First-principles data

We ran r2SCAN+U (on a learned potential's structures, which DFT didn't relax again where its forces were small, with any size correction from that potential's own relaxations) on rhombohedral Zn$_{11}$Fe$_{6}$Ti$_{6}$O$_{32}$ (R$\bar{3}$m) (ion: Cu, by: interstitial, directions: 1) and found that its copper interstitial migration energy along the most favorable pathway is 1.88 eV.
When half-Heusler TiCoSb is calculated with vdW-DF-cx, the spin magnetic moment μ$_{S}$ on the titanium atom is 0.00 Bohr magnetons and the spin magnetic moment μ$_{S}$ on the cobalt atom is 0.00 Bohr magnetons.
We ran r2SCAN on monoclinic ScSeO$_{4}$ (Pc) and found that its average electron effective mass is 2.60 mₑ.
We ran LDA+SOC on rhombohedral Ti$_{3}$Mg$_{2}$ (R$\bar{3}$m) (biaxially strained by -2.4% in the (0001) plane) and found that its average DOS within approximately ±0.2 eV of the Fermi level is 1.511 states/eV per atom, its largest atomic spin magnetic moment is 0.617 Bohr magnetons and its maximum absolute site-resolved orbital moment m$_{orb}$ is 0.012 Bohr magnetons.
When wurtzite-derived MnGeN$_{2}$ (temperature: 300 K) is calculated with r2SCAN, the 50% thermal conductivity accumulation frequency is 75 1/cm and the 90% thermal conductivity accumulation frequency is 154 1/cm.
When orthorhombic B$_{4}$AlP$_{3}$As$_{2}$ (Imm2) is calculated with PET-OMAD-S (machine-learned potential), the atomic volume is 14.0 Å^3/atom.
We ran r2SCAN+rVV10 on orthorhombic Rb$_{2}$HfS$_{4}$ (Pbca) and found that its electron density-of-states effective mass is 7.3 mₑ, its N$_{C}$ (300 K) is 5e+20 cm^-3, its splitting between the lowest and second-lowest conduction bands is 0.00 eV, its hole effective mass is 1.2 mₑ, its hole DOS mass m$_{dh}$ is 3.6 mₑ and its N$_{v}$ at 300 K is 1.7e+20 cm^-3.
When tetragonal Sr$_{2}$CoHfO$_{6}$ (P4/mmm) is calculated with r2SCAN+U, the net magnetization is 0.30 μ_B/atom.
When p-type conduction in orthorhombic ordered MgSe$_{0.8}$S$_{0.2}$ (Immm) is calculated with r2SCAN + spin-orbit coupling, the Seebeck coefficient at 900 K and a carrier concentration of 1e+18 cm⁻³ is 689 μV/K, the Seebeck coefficient at 900 K and a carrier concentration of 1e+19 cm⁻³ is 491 μV/K, the Seebeck coefficient at 900 K and a carrier concentration of 1e+20 cm⁻³ is 299 μV/K and the Seebeck coefficient at 900 K and a carrier concentration of 1e+21 cm⁻³ is 145 μV/K.
We ran r2SCAN+U on orthorhombic CdNiPt$_{2}$O$_{6}$ (Cmmm) and found that its per-atom electron population of the occupied Cd(4d) states is 9.9, its band center ε_4d − E$_{VBM}$ of occupied Cd states is -7.45 eV, its per-atom electron population of the occupied Ni(3d) states is 8.4, its band center ε_3d − E$_{VBM}$ of occupied Ni states is -2.54 eV, its per-atom electron population of the occupied Pt(5d) states is 7.6 and its band center ε_5d − E$_{VBM}$ of occupied Pt states is -4.48 eV.
When Cs2LiPO4 (Cmc21) is calculated with HSE06, the ε$_{∞}$ is 2.59, the optical refractive index is 1.61, the birefringence is 0.018, the optical reflectivity at photon energies below E$_{g}$ is 0.055 and the electronic polarizability volume is 11.7 Å³ per formula unit.
When rhombohedral K$_{3}$CaIrO$_{6}$ (R$\bar{3}$c) is calculated with r2SCAN, the absolute value of the nuclear quadrupole coupling constant of calcium is 5.25 MHz, the highest pure quadrupole resonance frequency of calcium is 1.12 MHz, the electric field gradient V$_{zz}$ at O is 6.54 ×10²¹ V/m², the asymmetry parameter of the electric field gradient at O is 0.20, the absolute value of the nuclear quadrupole coupling constant of oxygen is 4.05 MHz and the highest pure quadrupole resonance frequency of oxygen is 1.20 MHz.
We ran PBEsol on tetragonal CaAuSi$_{3}$ (I4mm) and found that its E$_{f}$ is -0.41 eV atom⁻¹.
We ran LDA on monoclinic C$_{5}$H$_{5}$Br$_{5}$ (P2$_{1}$/c) (4 GPa) and found that its calculated VBM–CBM gap is 3.22 eV.
When monoclinic CoAuS$_{2}$ (P2/c) is calculated with HSE06, the calculated VBM–CBM gap is 0.75 eV.
We ran r2SCAN+U+rVV10 on Cr(SO4)2Br (C2/m) and found that its net magnetization is 0.00 μ_B/atom.
We ran r2SCAN+rVV10 on orthorhombic Ba$_{2}$PdF$_{6}$(111) with an orthorhombic PtSi(011) overlayer and found that its minimum distance across the interface d$_{min}$ is 1.64 Å and its dipole-induced potential shift at the interface is 2.40 eV.
When Sr2Ag4InSn3 (P-4m2) is calculated with r2SCAN, the E$_{f}$ is -0.37 eV atom⁻¹.
We ran r2SCAN+U on monoclinic ZnScMo$_{3}$O$_{8}$ (Cc) (temperature: 300 K) and found that its isochoric heat capacity per unit volume is 2.61 MJ/(m³ K).
We ran r2SCAN on the Chevrel phase CaMo$_{6}$S$_{8}$ (10$\bar{1}$1) surface (top layer a half layer of Ca, then S) and found that its surface energy γ is 0.54 J/m^2.
When Ti3Mo3SnGe (R3) is calculated with PET-MAD-S 1.6 (machine-learned potential), the atomic volume is 16.0 Å^3/atom.
When monoclinic La$_{4}$Ag$_{2}$N (P2$_{1}$/m) is calculated with r2SCAN, the ρ × λ (worst axis) is 63.4 ×10⁻¹⁶ Ω m² and the current spin polarization is -21 %.
When tetragonal TiNbSb (I4/mmm) is calculated with r2SCAN, the DOS(E$_{F}$) (with SOC) is 0.60 per eV per atom.
We ran r2SCAN on tetragonal CaAu$_{2}$Ga$_{6}$ (P4/mmm) and found that its Re(ε) at 633 nm is -28 and its optical dielectric constant (imaginary part, 633 nm) is 28.
When Ba3Sr3As2P4 (P-62m) is calculated with r2SCAN+rVV10, the average electron effective mass is 0.30 mₑ.
When LiTiCoGe (F-43m) is calculated with r2SCAN, the VB1–VB2 splitting is 0.00 eV.
We ran r2SCAN with HSE06 band edges on Cl incorporated on the O sublattice (ClO) in beta-SnB$_{4}$O$_{7}$ (on the 2a site, fractional coordinates 0, 0.77, 0.34) (remark: further charges may be stable) and found that its unpaired electron count at charge +1 is 0.00 and its unpaired electron count at charge 0 is 1.
We ran r2SCAN on orthorhombic MgZn$_{6}$Ga$_{6}$ (Immm) and found that its ρ × λ (worst axis) is 14.4 ×10⁻¹⁶ Ω m².
We ran r2SCAN with HSE06 band edges on O on F's site in GaF3 (R-3c) (in the growth that favours it most) and found that its midgap formation energy is 1.86 eV.
We ran r2SCAN with hybrid band edges on a film of B$_{0.6}$Hf$_{0.4}$O$_{1.03}$N$_{0.44}$ on 4H-SiC (remark: a learned potential made the glass) and found that its valence band offset ΔE$_{v}$ (positive if lower in B$_{0.6}$Hf$_{0.4}$O$_{1.03}$N$_{0.44}$) is 1.293 eV.
When CsRb2AlS3 (C2/m) is calculated with r2SCAN+rVV10, the atomic volume is 31.5 Å^3/atom.
When the GaAs (110) surface is calculated with r2SCAN (remark: on (110), next to As and Ga), the H$_{2}$ dissociation barrier starting from the gas-phase molecule at the r2SCAN level is 0.905 eV, the r²SCAN transition state energy for dissociative chemisorption of H$_{2}$ is 0.90 eV and the DFT-r2SCAN energy of side-by-side H$_{2}$ dissociation products is -0.10 eV.